Calculated properties

Formula & Symmetry & Functional & Unit-cell volume [Å³] & Number of formula units Z \\
\hline
tetragonal O3PbZr & I4/mcm & DFT-PBE & 286.9 & 4 \\
cubic AgPd3 & Pm-3m & vdW-DF2 & 70.46 & 1 \\